DFT results

[GGA-PBEsol] copper magnesium iodide (Cu2MgI4) (space group No. 65): formation energy per atom = -0.6 eV/atom
[r2SCAN+U shifted to the HSE06 gap] Zn2VO(PO4)2 (space group I4cm): long-wavelength refractive index = 1.67, electronic part of the relative permittivity (εel) = 2.80, n(589 nm) = 1.69, double refraction at long wavelengths = 0.087, birefringence (λ = 589 nm) = 0.092, Vd = 54
[r2SCAN with HSE06 band edges] Ca3B2N4 (space group No. 58), Li replacing Ca (Li_Ca), site 4g at 0.25 0.24 0, in the growth that favours it most (remark: further charges may be stable): formation energy (charge 0, Fermi level at VBM) = 2.65 eV, formation energy (charge -1, Fermi level at VBM) = 3.14 eV
[r²SCAN] scandium titanium nitride (ScTi2N2) (space group No. 71): Fermi-level density of states = 0.51 per eV per atom
[r²SCAN] NiCN2 (space group No. 187), at 8 GPa: frequency of the highest optical mode at Γ in the computed cell = 2240 1/cm, maximum site-projected spin moment = 1.508 μB
[r²SCAN] RbC2AsO6 (space group No. 15): minimum C–O interatomic distance = 1.22 Å, minimum As–O interatomic distance = 1.86 Å, minimum Rb–O interatomic distance = 2.89 Å
[HSE06+D3(BJ)] PtNb2S4Se2 (space group No. 12), +2.4% biaxial strain in the (010) plane: DOS near EF (about ±0.2 eV) = 0.142 states/eV per atom
[HSE] CaSb2H2F14 (space group No. 14): theoretical minimum vertical gap between the valence and conduction bands = 7.54 eV, theoretical fundamental gap including spin–orbit effects = 7.53 eV, theoretical smallest same-k valence-to-conduction gap with SOC = 7.54 eV
[HSE] calcium magnesium ruthenium oxide (Ca2MgRuO6) (space group No. 12): theoretical minimum vertical gap between the valence and conduction bands = 0.89 eV
[GGA-PBEsol] magnesium iridium silver germanide (Mg4IrAgGe2) (space group No. 187): mean atomic volume = 18 Å3/atom
[r2SCAN+rVV10 shifted to the HSE06 gap] rubidium lithium americium chloride (Rb2LiAmCl6) (space group No. 225): long-wavelength refractive index = 1.65, electronic part of the relative permittivity (εel) = 2.74, n(589 nm) = 1.68, Vd = 37, absorption threshold for vertical transitions at α = 1 μm⁻¹ = 3.10 eV, theoretical optical absorption onset relative to Eg = 0.12 eV
[r²SCAN] Sc3RhC4 (space group Immm): dNN(C–C) = 1.44 Å, minimum Rh–C interatomic distance = 2.18 Å, minimum Sc–C interatomic distance = 2.34 Å
[r²SCAN] kiddcreekite (Cu6SnWS8), at 300 K: frequency below which phonons contribute 50% of κL = 34 1/cm, frequency below which phonons contribute 90% of κL = 60 1/cm
[r²SCAN] CuAlSiSe4 (space group No. 82): effective e33 along the optimum direction = 0.09 C m⁻², largest longitudinal piezoelectric modulus d = 1.4 pC/N, maximum shear piezoelectric coefficient d = 4.4 pC/N, absolute value of the hydrostatic piezoelectric charge coefficient = 0.0 pC/N, longitudinal g_max = 18.2 mV m/N, maximum thickness-mode electromechanical coupling coefficient k_t² = 0.1 %
[r²SCAN] cesium calcium zirconium fluoride (CsCaZrF7) (space group No. 63): c-axis electron effective mass = 4.6 m0, electron mass parallel to the b-axis = 9.9 m0, electron effective mass along [100] = 21 m0
[r2SCAN+SOC] Ag2CdGeTe2Se2 (space group No. 42) (remark: The undoped crystal's own electrons and holes change the coefficient by 10 μV/K or more up to 10¹⁹ per cm³ at 300 K, up to 10²⁰ at 600 K and up to 10²⁰ at 900 K, and the second set's often at heavier doping and lower temperature too. Those values, of which some even have their sign reversed, hang on the gap, and on giving electrons and holes the same relaxation time. r2SCAN usually makes a gap too narrow. HSE06 gives these bands a gap of 0.41 eV): c-axis Seebeck coefficient αc (undoped, T = 300 K) = -87 μV/K, c-axis Seebeck coefficient αc (undoped, T = 600 K) = -104 μV/K, c-axis Seebeck coefficient αc (undoped, T = 900 K) = -116 μV/K
[r2SCAN+DMFT at 600 K with a fixed double counting, paramagnetic, with an assumed rate for phonons] titanium manganese iron silicide (Ti6MnFe14Si7) (space group No. 148), double counting: fixed, bands: r2scan, kelvin: 600: DMFT resistivity at 600 K = 1034 μΩ·cm
[HSE06 fit to orders, Monte Carlo] BaAg2MnV2O8 (space group No. 147), transition: either: ordering temperature from exchange parameters fitted to HSE06 energies of magnetic orderings = 2.0 K
[r2SCAN+rVV10] Ag2Hg2GeO5 (space group No. 1): mean atomic volume = 15 Å3/atom
[r2SCAN+rVV10] C5H6N2O2S (space group P-1): electron effective mass along a direction 11° from [10−1] = 1.4 m0, CB effective mass me* at 32° from the a* direction = 3.1 m0, electron effective mass at 6° from the b axis = 8.7 m0
[r²SCAN] La-Co-Ni compound La2CoNi2 (space group No. 71): average Bader volume of La = 22.9 Å^3, average Bader volume of Co = 17.9 Å^3, average Bader volume of Ni = 17.5 Å^3
[r2SCAN with HSE06 band edges] cubic CdS (space group No. 216), S self-interstitial (S_i), in the growth that favours it most: formation energy (charge +3, Fermi level at VBM) = 1.12 eV, formation energy (charge +2, Fermi level at VBM) = 0.73 eV, formation energy (charge +1, Fermi level at VBM) = 0.94 eV, formation energy (charge 0, Fermi level at VBM) = 1.61 eV
[GGA-PBEsol] Nb-Pt-Al compound Nb2PtAl3 (space group No. 194): formation energy per atom = -0.7 eV/atom
[PBEsol+DMFT] NbCo4Pt (space group F-43m), +1.5% biaxial strain in the (001) plane: largest paramagnetic-state d-shell local moment at long times = 0.607 μB, instantaneous d-shell moment (maximum over sites) = 1.741 μB, QP mass enhancement = 1.843